Computed values

Calculations on La2MnCo3Ge4 (C222) with PET-OMat-S (machine-learned potential) yield a unit cell volume (20 atoms) of 351.3 Å³. Calculations on SnSeS (Imma) with PET-MAD-S 1.6 (machine-learned potential) yield a unit cell volume (24 atoms) of 606.4 Å³ and a volume per atom of 25.27 Å³. With r2SCAN+U, we obtain for MnFeRe2O8 (Cm) a unit-cell volume (Z = 2) of 264.2 Å³ and a volume per atom of 11.01 Å³. Calculations on WTe3 (P21/m) with r2SCAN+rVV10 yield a volume of the unit cell of 206.2 Å³ and a number of atoms in the cell of 8. Calculations on CsKBrI (R3m) with PBEsol yield a cell volume (hexagonal axes) of 535.2 Å³ and a number of formula units Z of 3. With PBEsol, we obtain for Ta2BS (P63/mmc) a cell volume V (Z = 2) of 109.7 Å³. Calculations on Ba2SnBi2 (C2/m) with GAM yield a volume of the unit cell (20 atoms) of 873.7 Å³. Calculations on Y3TiAl2O9 (P-3m1) with PBEsol yield a conventional cell volume of 156.2 Å³, a number of formula units Z of 1 and a volume per atom of 10.41 Å³. Calculations on AlGa2PO7 (Cm) with PBEsol yield a volume of the conventional unit cell (Z = 2) of 237.5 Å³. Calculations on Pb4Se3Te (C2/m) with LDA yield a unit cell volume of 451.9 Å³ and a number of formula units Z of 2. Calculations on elemental silicon-I with r2SCAN yield a cell volume V (8 atoms) of 161.4 Å³. Calculations on CuFeVO5 (C2/c) with r2SCAN yield a volume of the unit cell of 385.9 Å³, a number of formula units Z of 4 and a volume per atom of 12.06 Å³. Calculations on Na2LaBiTe3S (Pm) with OFR2 yield a cell volume (8 atoms) of 243.3 Å³ and a volume per atom of 30.41 Å³. Calculations on ε-dititanium nitride with PBE yield a unit-cell volume (Z = 2) of 74.40 Å³. With r2SCAN, we obtain for Ca3Hf5C5O3 (P4/nmm) a unit-cell volume of 413.4 Å³ and a number of atoms in the cell of 32. With PET-OMat-S (machine-learned potential), we obtain for Ta2CrMn2Co (C2/m) a conventional cell volume of 157.5 Å³ and a number of atoms in the cell of 12. Calculations on MnPtSn (P42/mmc) with rev-vdW-DF2 yield a unit cell volume of 120.4 Å³ and a number of formula units Z of 2. With r2SCAN, we obtain for Lu3Ni3Ga8 (Immm) a unit cell volume (28 atoms) of 456.1 Å³. Calculations on Cs3RbCa4As2Sb2 (I4mm) with LDA yield a unit-cell volume of 882.4 Å³ and a number of atoms in the cell of 24. Calculations on BiSbSeTe2 (P21/m) with PBE+D3(BJ) yield a volume of the unit cell (Z = 2) of 307.7 Å³. Calculations on ScHf2Fe9 (R-3m) with r2SCAN yield a unit cell volume (hexagonal axes, 36 atoms) of 504.3 Å³. With r2SCAN+rVV10, we obtain for Rb2PrSmSe4 (P2/m) a unit cell volume of 256.2 Å³ and a number of formula units Z of 1. Calculations on HfMoO5 (I4mm) with PBEsol yield a conventional cell volume (Z = 2) of 266.7 Å³. With r2SCAN, we obtain for MgCeCu2 (P63/mmc) a unit cell volume (8 atoms) of 152.4 Å³.